Simulation summary

According to DFT (PBEsol), Ga substituting for Co in FeCoAl2 in P4/mmm (1 in 8) has a substitution energy of 1.28 eV.
According to DFT (PBEsol), a manganese-for-iridium substitution in MoIr$_{3}$ in P6$_{3}$/mmc (1 in 18) has a substitution energy of 0.01 eV.
According to BEEF-vdW, a bismuth-for-sulfur substitution in zinc blende ZnS in F-43m (1 in 16) has a substitution energy of 3.92 eV.
According to DFT (PBEsol), a niobium-for-molybdenum substitution (site 2 of 2) in Mo$_{2}$Ir$_{5}$Pt in Amm2 (1 in 8) has a substitution energy of -1.21 eV.
According to r2SCAN+SOC, a selenium-for-sulfur substitution in Zr$_{2}$S in P-3m1 (1 in 9) (remark: doubtful: it includes the strain energy of another functional's geometry) has a substitution energy of 1.03 eV.
At the r2SCAN+D3(BJ)-ATM level, an oxygen-for-sulfur substitution (site 4 of 7) in In$_{8}$SeS$_{7}$ in Pm (1 in 14) shows a substitution energy of -0.99 eV.
At the r2SCAN+SOC level, Si substituting for Sb in Ti2Ni9Sb in P4/mmm (1 in 4) (remark: doubtful: it includes the strain energy of another functional's geometry) shows a substitution energy of -1.27 eV.
At the DFT (PBEsol) level, a lithium-for-tin substitution in AuSnBi in P3m1 (1 in 9) (remark: doubtful: it relaxed to a cell whose proportions differ from the given one's by over 8%) shows a substitution energy of -0.11 eV.